Simulation summary

compound & space group & theory & result \\
\hline
LiEuF3 & Pm-3m & r2SCAN & cell volume 55.70 Å³; number of formula units Z 1 \\
orthorhombic cesium strontium chloride & Pnma, no. 62 & r2SCAN+rVV10 & unit cell volume (20 atoms) 693.2 Å³ \\
Sn & Pm-3m & PBEsol & volume of the unit cell (1 atom) 27.97 Å³; volume per atom 27.97 Å³ \\
cubic titanium carbide & - & PBEsol & conventional cell volume (Z = 4) 79.14 Å³; volume per atom 9.892 Å³ \\
In$_5$As$_4$Sb & I$\bar{4}$m2, no. 119 & GFN1-xTB (tight binding) & unit-cell volume 588.1 Å³; number of formula units Z 2; volume per atom 29.40 Å³ \\
UCsCl$_4$ & C2/c, no. 15 & r2SCAN+U & cell volume (24 atoms) 847.0 Å³ \\
W$_2$Ta$_2$C$_3$N & Fmm2, no. 42 & PET-MAD-S 1.6 (machine-learned potential) & volume of the unit cell (Z = 4) 347.0 Å³ \\
D022 niobium trialuminide & - & PBE & unit-cell volume 127.9 Å³; number of atoms in the cell 8 \\
Ti7Mn2 & C2/m & SevenNet-0 (machine-learned potential) & volume of the unit cell (18 atoms) 276.9 Å³ \\
BAl$_2$P$_3$ & Immm, no. 71 & r2SCAN & unit-cell volume (Z = 2) 169.6 Å³; volume per atom 14.13 Å³ \\
CdHg3Zn2Te6 & P3m1 & PBEsol & unit-cell volume (12 atoms) 386.6 Å³ \\
CoIrSi$_2$ & P2$_1$, no. 4 & r2SCAN & cell volume V (Z = 2) 96.30 Å³ \\
AlIn$_2$AsSb$_2$ & P3m1, no. 156 & r2SCAN+SOC & conventional cell volume 371.1 Å³; number of formula units Z 2 \\
GaInS$_2$ & R3m, no. 160 & PBE+D3(BJ) & unit cell volume (hexagonal axes, 12 atoms) 284.9 Å³; volume per atom 23.74 Å³ \\
double perovskite ScBa$_2$SbO$_6$ & - & r2SCAN & volume of the unit cell 555.6 Å³; number of atoms in the cell 40 \\
AuNCO & Cmcm, no. 63 & PBEsol+D3(BJ) & unit-cell volume 226.1 Å³; number of atoms in the cell 16 \\
BiCu$_3$Te$_4$ & C2/m, no. 12 & PBEsol & volume of the conventional unit cell (16 atoms) 380.4 Å³ \\
ThSrF$_6$ & Fm$\bar{3}$m, no. 225 & PET-MAD-S 1.6 (machine-learned potential) & conventional cell volume (32 atoms) 800.9 Å³; volume per atom 25.03 Å³ \\
IrV$_3$Zr$_2$ & R$\bar{3}$m, no. 166 & r2SCAN+rVV10 & volume of the unit cell (hexagonal axes) 294.8 Å³; number of atoms in the cell 18 \\
NiUAs$_2$ & P4/nmm, no. 129 & r2SCAN & unit cell volume 146.2 Å³; number of atoms in the cell 8 \\
CdMg$_3$CsSb$_3$ & Pmm2, no. 25 & r2SCAN & cell volume V (Z = 1) 259.1 Å³ \\
Fe$_9$Y$_2$Si$_8$ & R$\bar{3}$m, no. 166 & r2SCAN & unit-cell volume (hexagonal axes) 757.5 Å³; number of formula units Z 3 \\
Al4NP2As & Pmm2 & r2SCAN+SOC & cell volume (Z = 1) 143.2 Å³ \\
HfSeH$_2$ & R3m, no. 160 & PET-OMAD-S (machine-learned potential) & cell volume V (hexagonal axes) 139.2 Å³; number of formula units Z 3 \\
Hf$_5$SnN$_8$ & R$\bar{3}$m, no. 166 & PBE & conventional cell volume (hexagonal axes, Z = 3) 562.7 Å³ \\
AlRhZrMg & F$\bar{4}$3m, no. 216 & PBEsol & cell volume (16 atoms) 261.6 Å³ \\
Zn$_4$SeS$_2$Te & I$\bar{4}$, no. 82 & SevenNet-l3i5 (machine-learned potential) & unit cell volume 371.5 Å³; number of formula units Z 2 \\
cubic K2SnBr6 & Fm-3m & PET-MAD-S 1.6 (machine-learned potential) & conventional cell volume (Z = 4) 1190 Å³ \\
VCr$_2$Te$_4$ & C2/m, no. 12 & r2SCAN & unit cell volume 350.8 Å³; number of atoms in the cell 14 \\
Cu$_3$SeS$_2$ & R$\bar{3}$m, no. 166 & r2SCAN & unit-cell volume (hexagonal axes) 645.5 Å³; number of atoms in the cell 36 \\
InSiS$_3$ & P$\bar{3}$1m, no. 162 & r2SCAN+D4 & unit cell volume (10 atoms) 220.0 Å³ \\
Cu$_3$Au & P6$_3$/mmc, no. 194 & EAM (force field) & cell volume (Z = 2) 105.5 Å³ \\